r2SCAN+rVV10 gives PtAu$_2$Bi$_4$ [Cmmm, orthorhombic] an electrons per atom (filled shells, Bi 6p) of 3.1 and a band centre from the Fermi level (filled shells, Bi 6p) of -3.43 eV.
r2SCAN gives AlGaSc6Si4 [C2/m, monoclinic] (-1.6% biaxial strain in the (001) plane) a lowest optical phonon at the zone centre (negative if imaginary) of 106.5 cm⁻¹.
r2SCAN+rVV10 predicts that Ba$_6$PdSb$_2$ [P-62m, hexagonal] has an electrons per atom (filled shells, Ba 5p) of 6.0, a band centre from the Fermi level (filled shells, Ba 5p) of -14.56 eV, an electrons per atom (filled shells, Pd 4d) of 9.7, a band centre from the Fermi level (filled shells, Pd 4d) of -2.68 eV, an electrons per atom (filled shells, Sb 5s) of 1.8 and a band centre from the Fermi level (filled shells, Sb 5s) of -9.07 eV.
r2SCAN predicts that Ca3Ta3WN8 [R-3m] has a plasma frequency of 3.90 eV, a rms Fermi velocity of 4.35 ×10⁵ m/s, a resistivity times mean free path of 15.2 ×10⁻¹⁶ Ω m², a lowest plasma frequency of 2.62 eV, a highest plasma frequency of 4.40 eV and a resistivity times mean free path along best axis of 12.1 ×10⁻¹⁶ Ω m².
r2SCAN+rVV10 gives TaV$_2$Se$_2$S$_4$ [P3m1, trigonal] a volume of 19.8 Å³/atom.
PBEsol+DMFT predicts that La$_3$Ni$_2$ [Fmmm, orthorhombic] has a largest lasting moment of a d shell in the paramagnet of 0.082 μB, a largest instantaneous moment of a d shell of 1.028 μB and a mass enhancement of the quasiparticles of 1.137.
r2SCAN predicts that Mg$_5$ZrAu$_6$ [Immm, orthorhombic] has a formation energy of -0.59 eV/atom.
r2SCAN predicts that CsBeAsO$_4$ [Pna2$_1$, orthorhombic] has an elastic constant (C44) of 46.5 GPa, an elastic constant (C55) of 24.6 GPa and an elastic constant (C66) of 42.3 GPa.
r2SCAN+rVV10 gives Ag$_3$TaTe$_4$ [P-43m, cubic] an elastic constant (C11) of 42.3 GPa, an elastic constant (C12) of 12.5 GPa and an elastic constant (C44) of 8.3 GPa.
r2SCAN predicts that Hg3BeS4 [I-42m] has a bulk modulus of 67 GPa.
r2SCAN+rVV10 predicts that In8Bi3 [C2/m] has a colour CIELAB (L*) of 91, a colour CIELAB (a*) of 1, a colour CIELAB (b*) of -1 and a colour CIELAB (C*) of 1.
LDA gives NiAg$_3$ [P4/mmm, tetragonal] a resistivity times mean free path, ρλ (in the basal plane) of 9.072 10⁻¹⁶ Ω m² and a resistivity times mean free path, ρλ (along c) of 10.19 10⁻¹⁶ Ω m².